Computed values

| Formula | Symmetry | Case | Method | Result |
|---|---|---|---|---|
| KSmS2 | R-3m, rhombohedral | at 600 K | r2SCAN+rVV10 | size of cubic forces relative to harmonic forces in per cent for classical thermal motion 29; 4ph percentage of the scattering rate of heat-carrying modes 13; off-diagonal contribution to lattice thermal conductivity in percent 5 |
| CaIn2SnTe4 | P2/m, monoclinic | at 300 K | r2SCAN+rVV10 | size of cubic forces relative to harmonic forces in per cent for classical thermal motion 28; 4ph percentage of the scattering rate of heat-carrying modes 21; off-diagonal contribution to lattice thermal conductivity in percent 20 |
| LaAuOS | Cmme, orthorhombic | at 600 K | DFT (r2SCAN) | size of cubic forces relative to harmonic forces in per cent for classical thermal motion 26; 4ph percentage of the scattering rate of heat-carrying modes 26; off-diagonal contribution to lattice thermal conductivity in percent 10 |
| α-FeO(OH) | - | at 300 K | r2SCAN+U | size of cubic forces relative to harmonic forces in per cent for classical thermal motion 18; 4ph percentage of the scattering rate of heat-carrying modes 4; off-diagonal contribution to lattice thermal conductivity in percent 2 |
| BaS2 | C2/c, monoclinic | at 300 K | r2SCAN+rVV10 | size of cubic forces relative to harmonic forces in per cent for classical thermal motion 24; 4ph percentage of the scattering rate of heat-carrying modes 10; off-diagonal contribution to lattice thermal conductivity in percent 3 |
| AuSeO3 | P-1, triclinic | at 300 K | r2SCAN+rVV10 | size of cubic forces relative to harmonic forces in per cent for classical thermal motion 16; 4ph percentage of the scattering rate of heat-carrying modes 13; off-diagonal contribution to lattice thermal conductivity in percent 5 |
| PdS2 | C2/m | at 600 K | r2SCAN+rVV10 | size of cubic forces relative to harmonic forces in per cent for classical thermal motion 26; 4ph percentage of the scattering rate of heat-carrying modes 20; off-diagonal contribution to lattice thermal conductivity in percent 2 |
| AlVO4 | P-1, triclinic | at 300 K | DFT (r2SCAN) | size of cubic forces relative to harmonic forces in per cent for classical thermal motion 13; 4ph percentage of the scattering rate of heat-carrying modes 7; off-diagonal contribution to lattice thermal conductivity in percent 8 |
| Cs2IrTe3O12 | C2/m | at 300 K | DFT (r2SCAN) | size of cubic forces relative to harmonic forces in per cent for classical thermal motion 15; 4ph percentage of the scattering rate of heat-carrying modes 16; off-diagonal contribution to lattice thermal conductivity in percent 9 |
| Lu6RuO12 | R-3, rhombohedral | at 300 K | DFT (r2SCAN) | size of cubic forces relative to harmonic forces in per cent for classical thermal motion 16; 4ph percentage of the scattering rate of heat-carrying modes 12; off-diagonal contribution to lattice thermal conductivity in percent 13 |
| CrUO4 | Pbcn, orthorhombic | at 600 K | r2SCAN+U | size of cubic forces relative to harmonic forces in per cent for classical thermal motion 19; 4ph percentage of the scattering rate of heat-carrying modes 5; off-diagonal contribution to lattice thermal conductivity in percent 8 |
| Ti3SnO8 | P2 | at 300 K | DFT (r2SCAN) | size of cubic forces relative to harmonic forces in per cent for classical thermal motion 14; 4ph percentage of the scattering rate of heat-carrying modes 5; off-diagonal contribution to lattice thermal conductivity in percent 8 |
| CsHgAsS3 | P2_1/c, monoclinic | at 300 K | r2SCAN+rVV10 | size of cubic forces relative to harmonic forces in per cent for classical thermal motion 22; 4ph percentage of the scattering rate of heat-carrying modes 16; off-diagonal contribution to lattice thermal conductivity in percent 24 |
| Rb3Sr2UO6 | C2/m | at 600 K | r2SCAN+U | size of cubic forces relative to harmonic forces in per cent for classical thermal motion 26; 4ph percentage of the scattering rate of heat-carrying modes 18; off-diagonal contribution to lattice thermal conductivity in percent 20 |
| SrVMoO6 | P1, triclinic | at 300 K | r2SCAN+U | size of cubic forces relative to harmonic forces in per cent for classical thermal motion 16; 4ph percentage of the scattering rate of heat-carrying modes 7; off-diagonal contribution to lattice thermal conductivity in percent 11 |
| BaLaAgSe2S | Cmcm, orthorhombic | at 300 K | r2SCAN+rVV10 | size of cubic forces relative to harmonic forces in per cent for classical thermal motion 21; 4ph percentage of the scattering rate of heat-carrying modes 11; off-diagonal contribution to lattice thermal conductivity in percent 5 |
| alpha-Na2Si2O5 | - | at 300 K | DFT (r2SCAN) | size of cubic forces relative to harmonic forces in per cent for classical thermal motion 14 |
| CsVBr3 | P63/mmc | at 300 K | r2SCAN+U+rVV10 | size of cubic forces relative to harmonic forces in per cent for classical thermal motion 24; 4ph percentage of the scattering rate of heat-carrying modes 22; off-diagonal contribution to lattice thermal conductivity in percent 8 |
| 3R-CuInO2 | - | at 600 K | DFT (r2SCAN) | size of cubic forces relative to harmonic forces in per cent for classical thermal motion 28; 4ph percentage of the scattering rate of heat-carrying modes 19; off-diagonal contribution to lattice thermal conductivity in percent 1 |
| SrBiO2Cl | Cmcm, orthorhombic | at 300 K | DFT (r2SCAN) | size of cubic forces relative to harmonic forces in per cent for classical thermal motion 16; 4ph percentage of the scattering rate of heat-carrying modes 12; off-diagonal contribution to lattice thermal conductivity in percent 5 |
| CaN | C2/m, monoclinic | at 300 K | DFT (r2SCAN) | size of cubic forces relative to harmonic forces in per cent for classical thermal motion 20; off-diagonal contribution to lattice thermal conductivity in percent 3 |
| BaCaZnP2 | Cmc21 | at 600 K | r2SCAN+rVV10 | size of cubic forces relative to harmonic forces in per cent for classical thermal motion 28; 4ph percentage of the scattering rate of heat-carrying modes 8; off-diagonal contribution to lattice thermal conductivity in percent 11 |
| Mg2TiO4 | P4_122, tetragonal | at 300 K | DFT (r2SCAN) | size of cubic forces relative to harmonic forces in per cent for classical thermal motion 15; 4ph percentage of the scattering rate of heat-carrying modes 3; off-diagonal contribution to lattice thermal conductivity in percent 6 |
| V4O7F5 | P1 | at 600 K | r2SCAN+U | size of cubic forces relative to harmonic forces in per cent for classical thermal motion 22; 4ph percentage of the scattering rate of heat-carrying modes 18; off-diagonal contribution to lattice thermal conductivity in percent 41 |
| BaV(PO4)2 | C2/m, monoclinic | at 600 K | r2SCAN+U | size of cubic forces relative to harmonic forces in per cent for classical thermal motion 19; 4ph percentage of the scattering rate of heat-carrying modes 27; off-diagonal contribution to lattice thermal conductivity in percent 33 |
| CrTeS | P3m1 | at 600 K | r2SCAN+rVV10 | size of cubic forces relative to harmonic forces in per cent for classical thermal motion 28; 4ph percentage of the scattering rate of heat-carrying modes 12; off-diagonal contribution to lattice thermal conductivity in percent 4 |
| MgFeScO4 | Imma | at 600 K | r2SCAN+U | size of cubic forces relative to harmonic forces in per cent for classical thermal motion 23; 4ph percentage of the scattering rate of heat-carrying modes 7; off-diagonal contribution to lattice thermal conductivity in percent 6 |
| CoTi4(PO4)6 | R-3, rhombohedral | at 600 K | r2SCAN+U | size of cubic forces relative to harmonic forces in per cent for classical thermal motion 19; 4ph percentage of the scattering rate of heat-carrying modes 30; off-diagonal contribution to lattice thermal conductivity in percent 57 |
| Ag2In2GeO6 | C2/m, monoclinic | at 600 K | DFT (r2SCAN) | size of cubic forces relative to harmonic forces in per cent for classical thermal motion 22; 4ph percentage of the scattering rate of heat-carrying modes 20; off-diagonal contribution to lattice thermal conductivity in percent 9 |
| Sr3Ge2O7 | I4/mmm, tetragonal | at 600 K | DFT (r2SCAN) | size of cubic forces relative to harmonic forces in per cent for classical thermal motion 19; 4ph percentage of the scattering rate of heat-carrying modes 11; off-diagonal contribution to lattice thermal conductivity in percent 18 |
| MgSc2SnO6 | R3, rhombohedral | at 300 K | DFT (r2SCAN) | size of cubic forces relative to harmonic forces in per cent for classical thermal motion 15; 4ph percentage of the scattering rate of heat-carrying modes 3; off-diagonal contribution to lattice thermal conductivity in percent 3 |
| AgCrTeF2 | P4/mmm | at 300 K | DFT (r2SCAN) | size of cubic forces relative to harmonic forces in per cent for classical thermal motion 23; 4ph percentage of the scattering rate of heat-carrying modes 18; off-diagonal contribution to lattice thermal conductivity in percent 2 |